palladium hafnium fluoride (Pd$_2$HfF$_8$) [C2/m] was studied in hybrid DFT (HSE06), where its calculated minimum direct band gap equals 4.00 eV.
Within r2SCAN+rVV10, Fm-3m CoSi2(110) on Fd-3m La2Zr2O7(110) (remark: this method failed a lab check: work of separation) is found to have a work of separation (WoS) of 1.15 J/m².
La$_3$Zn$_2$Al$_7$ intermetallic [R$\bar{3}$m] was studied in DFT (r2SCAN), where its ε′(633 nm) equals -6.3 and its absorptive part ε$_2$ of the complex permittivity for 633 nm light equals 34.
scandium iron germanide (ScFeGe$_3$) [Pbcm] was studied in DFT (r2SCAN), where its magnetization M equals 0.00 μB per atom.
Cs$_2$NaRhI$_4$Br$_2$ [C2/m] was studied in DFT (LDA), where its E$_f$ equals -1.38 eV per atom.
Within r2SCAN+U shifted to the HSE06 gap, MgCrSF$_5$ [P1] is found to have a n (λ = 589 nm, E at 60° to a) of 1.45, a principal refractive index at 589 nm (25° from b) of 1.46 and a n (λ = 589 nm, E at 32° to a) of 1.68.
Within hybrid DFT (HSE06), Rb$_3$NpSb$_3$Se$_8$ [R$\bar{3}$m] is found to have a calculated minimum direct band gap of 1.52 eV.
Within r2SCAN+U, cobalt gold indium oxide (CoAu$_2$InO$_6$) [C2/c] is found to have a calculated minimum direct band gap of 1.28 eV, a bandgap calculated with spin–orbit coupling (SOC) of 1.24 eV and a calculated smallest direct gap including spin–orbit coupling (SOC) of 1.24 eV.
Within DFT (LDA), S substituting for Te in PdTe2 [Pa-3] (1 in 16) (remark: doubtful: it includes the strain energy of another functional's geometry) is found to have a ΔE$_{sub}$ of 0.36 eV.
Within DFT (r2SCAN), BaTiF6 [R-3m] is found to have an E$_f$ of -3.97 eV per atom.
Within DFT-PBEsol, K2NiF4-type Ca2SiO4 [I4/mmm] (+4.5% shear strain between [001] and [100]) is found to have a calculated energy gap of 4.27 eV.
CuV4O11 [Cm] was studied in hybrid DFT (HSE06), where its E$_f$ equals -2.11 eV per atom.
Within DFT (r2SCAN), calcium phosphide (CaP$_2$) [P2$_1$/c] is found to have an elastic tensor component C$_{11}$ of 77.9 GPa, an elastic tensor component C$_{12}$ of 19.5 GPa, an elastic tensor component C$_{13}$ of 21.8 GPa, an elastic tensor component C$_{22}$ of 74.9 GPa, an elastic tensor component C$_{23}$ of 18.7 GPa and an elastic tensor component C$_{33}$ of 74.3 GPa.
Electrons in RuBi4I2 [I4/m] was studied in HSE06 with spin–orbit coupling, where its absolute Seebeck coefficient S(T = 300 K) at doping level N = 1e+18 cm⁻³ equals -492 μV/K, its absolute Seebeck coefficient S(T = 300 K) at doping level N = 1e+19 cm⁻³ equals -302 μV/K, its absolute Seebeck coefficient S(T = 300 K) at doping level N = 1e+20 cm⁻³ equals -154 μV/K and its absolute Seebeck coefficient S(T = 300 K) at doping level N = 1e+21 cm⁻³ equals -36 μV/K.
Within r2SCAN+rVV10, a Na(100)/PrCd(100) junction, lattice match 3 is found to have a work of separation (WoS) of 1.05 J/m², a shortest interatomic distance across the interface of 3.01 angstrom and a contact potential difference of -1.29 eV.
Y$_4$N$_2$BrCl$_5$ [Cm] was studied in DFT (r2SCAN), where its low-frequency dielectric constant equals 8.3.
Within r2SCAN+SOC, the (10$\bar{1}$0) face of hafnium gallium phosphide (Hf$_6$GaP$_2$) [P$\bar{6}$2m] (film 18.5 angstroms in thickness) (remark: doubtful: it includes the strain energy of another functional's geometry) is found to have a surface energy of 1.92 J/m².
Within r2SCAN+rVV10, barium bismuth tin telluride (Ba$_2$BiSnTe$_5$) [Cmc2$_1$] is found to have a plasma frequency ω$_p$ of 1.68 eV, a root-mean-square Fermi velocity of 4.42 ×10⁵ m/s, a λ × ρ$_0$ of 81.4 ×10⁻¹⁶ Ω m², a minimum plasma frequency of 0.39 eV, a plasma frequency along the direction where it is highest of 2.49 eV and a figure of merit ρλ along the optimal transport axis of 38.9 ×10⁻¹⁶ Ω m².
Within r2SCAN+U, MgMn$_2$(BO$_3$)$_2$ [R$\bar{3}$] is found to have an EFG V$_{zz}$ (O) of 5.67 ×10²¹ V/m², an electric field gradient asymmetry η at the oxygen nucleus of 0.89, a magnitude of the O quadrupole coupling constant of 3.51 MHz and a highest-frequency O NQR line of 0.946 MHz.
Within DFT (r2SCAN), MgZrBi [P4/nmm] is found to have a width of the hyperbolic energy window of 0.34 eV, a C*$_{ab}$ of 4, a L* colour parameter of 75.2, a CIELAB a* of 1, a b* value of -3 and a lowest principal plasma energy of 0.67 eV.
Within BEEF-vdW, GaAl5N5Sb [P3m1] (+1.5% biaxial strain in the (0001) plane) is found to have a calculated energy gap of 0.00 eV.
Within rVV10, YHBrI [P6$_3$mc] (+2% uniaxial deformation along [0001]) is found to have a frequency of the lowest Γ-point optical mode (negative values denote imaginary frequencies) of 14.85 cm⁻¹.
gold chromium telluride (AuCrTe$_4$) [P2/m] was studied in r2SCAN+rVV10, where its elastic tensor component C$_{46}$ equals -11.8 GPa.
Within DFT (r2SCAN), magnesium gold germanide (Mg$_4$Au$_3$Ge) [P4/mmm] is found to have a CIE L* of 95, an a* of -1, a b* of 4 and a colour coordinate C* (CIELAB) of 4.